Simulation summary

Lu2CdTe4 (space group Fd-3m) by r2SCAN+rVV10 → unit cell volume (Z = 8) 1888 Å³, volume per atom 33.71 Å³